First-principles data

Calculations on Pd9In2Sn (P4/mmm) with r²SCAN yield a D(E$_{F}$) with spin-orbit interaction of 0.66 per eV per atom.
Calculations on Ba$_{8}$In$_{2}$Bi (C2/m, monoclinic) with r²SCAN yield a D(E$_{F}$) with spin-orbit interaction of 0.47 per eV per atom.
With r²SCAN, we obtain for Mg3AuN (Pm-3m) a D(E$_{F}$) with spin-orbit interaction of 0.24 per eV per atom.
Calculations on Ca$_{3}$Au$_{4}$Zn$_{7}$ (C2/m, monoclinic) with r²SCAN yield a D(E$_{F}$) with spin-orbit interaction of 0.38 per eV per atom.
Calculations on TiFeNiIr (Pmmm, orthorhombic) with r²SCAN yield a D(E$_{F}$) with spin-orbit interaction of 0.55 per eV per atom and a SOC-corrected cohesive energy of 5.54 eV per atom.
With r²SCAN, we obtain for CrNiSb$_{2}$ (P$\bar{3}$m1, trigonal) a D(E$_{F}$) with spin-orbit interaction of 0.45 per eV per atom.
With r²SCAN, we obtain for NpIrAl$_{4}$Si$_{2}$ (P4/mmm, tetragonal) a D(E$_{F}$) with spin-orbit interaction of 0.27 per eV per atom.
With r²SCAN, we obtain for Sc$_{2}$W$_{4}$Ge$_{3}$C$_{3}$ (C2/c, monoclinic) a D(E$_{F}$) with spin-orbit interaction of 0.44 per eV per atom.
Calculations on Sr$_{3}$Au$_{3}$Al (C2/m, monoclinic) with r²SCAN yield a D(E$_{F}$) with spin-orbit interaction of 0.60 per eV per atom.
With r2SCAN+rVV10, we obtain for Sr$_{4}$Bi$_{2}$N (I4/mmm, tetragonal) a D(E$_{F}$) with spin-orbit interaction of 0.54 per eV per atom.
Calculations on TiTaMn$_{2}$ (P4/mmm, tetragonal) with r²SCAN yield a D(E$_{F}$) with spin-orbit interaction of 0.53 per eV per atom and a SOC-corrected cohesive energy of 4.78 eV per atom.
With r²SCAN, we obtain for Hf3Rh4Zn (R-3m) a D(E$_{F}$) with spin-orbit interaction of 0.79 per eV per atom and a SOC-corrected cohesive energy of 5.96 eV per atom.
With r²SCAN, we obtain for La$_{2}$IrCuSn$_{4}$ (Amm2, orthorhombic) a D(E$_{F}$) with spin-orbit interaction of 0.37 per eV per atom.
With r²SCAN, we obtain for double perovskite Sr$_{2}$NiReO$_{6}$ a D(E$_{F}$) with spin-orbit interaction of 0.25 per eV per atom.
With r²SCAN, we obtain for HfMnRhIr (F$\bar{4}$3m, cubic) a D(E$_{F}$) with spin-orbit interaction of 0.25 per eV per atom and a SOC-corrected cohesive energy of 6.05 eV per atom.
Calculations on Zr$_{3}$Nb$_{2}$Sn$_{3}$ (P6$_{3}$/mcm, hexagonal) with r²SCAN yield a D(E$_{F}$) with spin-orbit interaction of 0.67 per eV per atom.
With r²SCAN, we obtain for Ti$_{8}$CoAu$_{3}$ (P4/mmm, tetragonal) a D(E$_{F}$) with spin-orbit interaction of 0.48 per eV per atom.
With r²SCAN, we obtain for Ta$_{4}$NiGa (P4/mcc, tetragonal) a D(E$_{F}$) with spin-orbit interaction of 0.49 per eV per atom.
Calculations on Ag2CdGeTe2Se2 (Fmm2) with r2SCAN+rVV10 yield a D(E$_{F}$) with spin-orbit interaction of 0.00 per eV per atom.
Calculations on Ti$_{7}$Bi$_{2}$ (P$\bar{6}$2m, hexagonal) with r²SCAN yield a D(E$_{F}$) with spin-orbit interaction of 0.75 per eV per atom.
Calculations on HfGeS (P4/nmm, tetragonal) with r²SCAN yield a D(E$_{F}$) with spin-orbit interaction of 0.12 per eV per atom.
Calculations on Ca2Pt3AgSi4 (P-4m2) with r²SCAN yield a D(E$_{F}$) with spin-orbit interaction of 0.38 per eV per atom.
Calculations on Ba$_{5}$Ga$_{2}$Al$_{3}$Pb (P$\bar{6}$m2, hexagonal) with r²SCAN yield a D(E$_{F}$) with spin-orbit interaction of 0.27 per eV per atom.
Calculations on Y$_{6}$IrSi$_{2}$ (P$\bar{6}$2m, hexagonal) with r²SCAN yield a D(E$_{F}$) with spin-orbit interaction of 0.57 per eV per atom and a SOC-corrected cohesive energy of 5.13 eV per atom.
Calculations on CsUSe2 (R-3m) with r2SCAN+rVV10 yield a D(E$_{F}$) with spin-orbit interaction of 0.25 per eV per atom.
Calculations on TiNb$_{2}$Au (P4mm, tetragonal) with r²SCAN yield a D(E$_{F}$) with spin-orbit interaction of 0.92 per eV per atom.
Calculations on Ag$_{3}$ReCl$_{8}$ (C222, orthorhombic) with r2SCAN+rVV10 yield a D(E$_{F}$) with spin-orbit interaction of 0.35 per eV per atom.
Calculations on Sc$_{5}$Ni$_{4}$Pt (P4/mmm, tetragonal) with r²SCAN yield a D(E$_{F}$) with spin-orbit interaction of 0.63 per eV per atom and a SOC-corrected cohesive energy of 4.97 eV per atom.
Calculations on Sc2PtP (Amm2) with r²SCAN yield a D(E$_{F}$) with spin-orbit interaction of 0.35 per eV per atom and a SOC-corrected cohesive energy of 5.55 eV per atom.
With r²SCAN, we obtain for La$_{2}$AuGe$_{3}$ (Fmmm, orthorhombic) a D(E$_{F}$) with spin-orbit interaction of 0.34 per eV per atom.
With r²SCAN, we obtain for Hf$_{2}$TaB$_{6}$ (P6/mmm, hexagonal) a D(E$_{F}$) with spin-orbit interaction of 0.20 per eV per atom and a SOC-corrected cohesive energy of 7.25 eV per atom.
Calculations on EuMgPb2 (P4/mmm) with r²SCAN yield a D(E$_{F}$) with spin-orbit interaction of 0.61 per eV per atom.